First-principles data

Task: estimate the HSE06 result for holes in DyAsS (Pnma).
Answer: thermopower S with 1e+18 carriers/cm³ at 900 K -63 μV/K, thermopower S with 1e+19 carriers/cm³ at 900 K -36 μV/K and thermopower S with 1e+20 carriers/cm³ at 900 K 69 μV/K